Calculated properties

## Ni2Cu5Zn2 in Cm, no. 8
DFT (r2SCAN) results
E_above_hull: 38 meV per atom
cohesive energy Ec: 3.60 eV atom⁻¹
DOS(EF): 0.37 per eV per atom
bare electronic specific heat coefficient γ: 7.74 mJ/(mol K²)
mass per unit volume: 9.05 g/cm³